Computed values

r2SCAN+rVV10 run on monoclinic SnTeSe4 in P2/m, No. 10 finished: Bader partial charge averaged over Sn sites = 1.35 e, Bader partial charge averaged over Te sites = 0.90 e, Bader partial charge averaged over Se sites = -0.56 e
r2SCAN+rVV10 run on In7GaP8 in F-43m finished: Bader partial charge averaged over In sites = 0.96 e, Bader partial charge averaged over Ga sites = 0.92 e, Bader partial charge averaged over P sites = -0.96 e
r2SCAN run on monoclinic Ca2Ir2Al in C2/c, No. 15 finished: Bader partial charge averaged over Ca sites = 1.35 e, Bader partial charge averaged over Ir sites = -2.20 e, Bader partial charge averaged over Al sites = 1.69 e
r2SCAN run on orthorhombic Ag5AuIn2 in Pbam, No. 55 finished: Bader partial charge averaged over Ag sites = -0.09 e, Bader partial charge averaged over Au sites = -0.63 e, Bader partial charge averaged over In sites = 0.53 e
r2SCAN run on Hf2Rh2BiAs in Pm finished: Bader partial charge averaged over Hf sites = 1.71 e, Bader partial charge averaged over Rh sites = -1.23 e, Bader partial charge averaged over Bi sites = -0.31 e, Bader partial charge averaged over As sites = -0.65 e
r2SCAN+U run on KLiMn2Si4O12 in C2/m finished: Bader partial charge averaged over K sites = 0.91 e, Bader partial charge averaged over Li sites = 0.91 e, Bader partial charge averaged over Mn sites = 1.81 e, Bader partial charge averaged over Si sites = 3.34 e, Bader partial charge averaged over O sites = -1.57 e
r2SCAN run on orthorhombic SrPtZn2Ga in Imm2, No. 44 finished: Bader partial charge averaged over Sr sites = 1.41 e, Bader partial charge averaged over Pt sites = -1.20 e, Bader partial charge averaged over Zn sites = -0.08 e, Bader partial charge averaged over Ga sites = -0.07 e
r2SCAN run on monoclinic Rb4MoF10 in Cm, No. 8 finished: Bader partial charge averaged over Rb sites = 0.91 e, Bader partial charge averaged over Mo sites = 3.22 e, Bader partial charge averaged over F sites = -0.69 e
r2SCAN run on tetragonal Y2Ni3IrAs4 in P-4m2, No. 115 finished: Bader partial charge averaged over Y sites = 1.77 e, Bader partial charge averaged over Ni sites = -0.18 e, Bader partial charge averaged over Ir sites = -0.90 e, Bader partial charge averaged over As sites = -0.53 e
r2SCAN run on monoclinic SrAgGe2O6 in C2/c, No. 15 finished: Bader partial charge averaged over Ag sites = 1.01 e, Bader partial charge averaged over Sr sites = 1.65 e, Bader partial charge averaged over Ge sites = 2.47 e, Bader partial charge averaged over O sites = -1.27 e
r2SCAN run on ZnGa3ON3 in P1 finished: Bader partial charge averaged over Zn sites = 1.16 e, Bader partial charge averaged over Ga sites = 1.69 e, Bader partial charge averaged over O sites = -1.33 e, Bader partial charge averaged over N sites = -1.63 e
r2SCAN run on hexagonal W2Co3Rh3 in P-6m2, No. 187 finished: Bader partial charge averaged over W sites = 0.91 e, Bader partial charge averaged over Co sites = -0.04 e, Bader partial charge averaged over Rh sites = -0.57 e
r2SCAN run on monoclinic AgAsS2 in C2/c, No. 15 finished: Bader partial charge averaged over Ag sites = 0.43 e, Bader partial charge averaged over As sites = 0.87 e, Bader partial charge averaged over S sites = -0.65 e
r2SCAN run on tetragonal CsBa2Mn2H11 in I4/mmm, No. 139 finished: Bader partial charge averaged over Cs sites = 0.82 e, Bader partial charge averaged over Ba sites = 1.43 e, Bader partial charge averaged over Mn sites = 1.19 e, Bader partial charge averaged over H sites = -0.55 e
r2SCAN+rVV10 run on NaCl-type lanthanum monosulfide finished: Bader partial charge averaged over La sites = 1.58 e, Bader partial charge averaged over S sites = -1.58 e
r2SCAN+rVV10 run on Sn5TeS4 in C2/m finished: Bader partial charge averaged over Sn sites = 0.98 e, Bader partial charge averaged over Te sites = -0.71 e, Bader partial charge averaged over S sites = -1.04 e
r2SCAN+rVV10 run on Cs2HgTaBr6 in Pmmn finished: Bader partial charge averaged over Cs sites = 0.87 e, Bader partial charge averaged over Hg sites = 0.00 e, Bader partial charge averaged over Ta sites = 2.06 e, Bader partial charge averaged over Br sites = -0.63 e
r2SCAN run on hexagonal Pb5V3O12F in P63/m, No. 176 finished: Bader partial charge averaged over Pb sites = 1.52 e, Bader partial charge averaged over V sites = 2.22 e, Bader partial charge averaged over O sites = -1.12 e, Bader partial charge averaged over F sites = -0.81 e
r2SCAN run on Ta4GeB in P4/mcc finished: Bader partial charge averaged over Ta sites = 0.68 e, Bader partial charge averaged over Ge sites = -1.17 e, Bader partial charge averaged over B sites = -1.55 e
r2SCAN run on orthorhombic Sc4PtGeO in Cmcm, No. 63 finished: Bader partial charge averaged over Sc sites = 1.58 e, Bader partial charge averaged over Pt sites = -2.68 e, Bader partial charge averaged over Ge sites = -2.13 e, Bader partial charge averaged over O sites = -1.51 e
r2SCAN run on orthorhombic MnRh4Ga3 in Pmmm, No. 47 finished: Bader partial charge averaged over Mn sites = 0.87 e, Bader partial charge averaged over Rh sites = -0.70 e, Bader partial charge averaged over Ga sites = 0.64 e
r2SCAN run on tetragonal La4ZrN5 in I4, No. 79 finished: Bader partial charge averaged over La sites = 1.73 e, Bader partial charge averaged over Zr sites = 2.18 e, Bader partial charge averaged over N sites = -1.82 e
r2SCAN run on orthorhombic YCr2S4 in Imma, No. 74 finished: Bader partial charge averaged over Y sites = 2.01 e, Bader partial charge averaged over Cr sites = 1.34 e, Bader partial charge averaged over S sites = -1.17 e
r2SCAN+rVV10 run on rhombohedral CsNdS2 in R-3m, No. 166 finished: Bader partial charge averaged over Cs sites = 0.79 e, Bader partial charge averaged over Nd sites = 1.97 e, Bader partial charge averaged over S sites = -1.38 e
r2SCAN run on Nb5Au4Si4 in I4/m finished: Bader partial charge averaged over Nb sites = 0.98 e, Bader partial charge averaged over Au sites = -0.91 e, Bader partial charge averaged over Si sites = -0.31 e
r2SCAN+rVV10 run on cubic ZnMnCr4Te8 in F-43m, No. 216 finished: Bader partial charge averaged over Zn sites = 0.59 e, Bader partial charge averaged over Mn sites = 0.95 e, Bader partial charge averaged over Cr sites = 1.04 e, Bader partial charge averaged over Te sites = -0.71 e
r2SCAN+rVV10 run on tetragonal Ca4Ni3Bi8 in P-4m2, No. 115 finished: Bader partial charge averaged over Ca sites = 1.37 e, Bader partial charge averaged over Ni sites = -0.40 e, Bader partial charge averaged over Bi sites = -0.54 e
r2SCAN run on cubic CuMnCr4S8 in F-43m, No. 216 finished: Bader partial charge averaged over Cu sites = 0.63 e, Bader partial charge averaged over Mn sites = 1.27 e, Bader partial charge averaged over Cr sites = 1.40 e, Bader partial charge averaged over S sites = -0.94 e
r2SCAN run on monoclinic cesium superoxide in C2/m, No. 12 finished: Bader partial charge averaged over Cs sites = 0.89 e, Bader partial charge averaged over O sites = -0.44 e
r2SCAN+rVV10 run on rhombohedral CuSbAsTe in R-3m, No. 166 finished: Bader partial charge averaged over Cu sites = 0.17 e, Bader partial charge averaged over Sb sites = 0.42 e, Bader partial charge averaged over As sites = -0.35 e, Bader partial charge averaged over Te sites = -0.24 e
r2SCAN+rVV10 run on KCdAs in P4/nmm finished: Bader partial charge averaged over K sites = 0.75 e, Bader partial charge averaged over Cd sites = 0.43 e, Bader partial charge averaged over As sites = -1.19 e
r2SCAN run on monoclinic Ca3Ge2Si2 in C2/m, No. 12 finished: Bader partial charge averaged over Ca sites = 1.36 e, Bader partial charge averaged over Ge sites = -1.26 e, Bader partial charge averaged over Si sites = -0.78 e